Task: estimate the GGA-PBEsol result for BaZrS4 (C2/c, no. 15).
Answer: electron effective mass 1.84 m_e

Q: What does DFT-LDA give for CH2ClI (Pna21) (-0.5% biaxial strain in the (001) plane)?
A: The electron effective mass is 1.53 m_e.